(100)-oriented tetragonal EuGa4 surface in I4/mmm, 6.5 Å thick film by HSE06 => work function φ 4.08 eV
P63/mmc GaS(0001) on P-3m1 HfS2(0001) by r²SCAN+rVV10 with HSE06 band edges => valence band lineup (film measured from the substrate) 0.725 eV, conduction band lineup (film measured from the substrate) 1.16 eV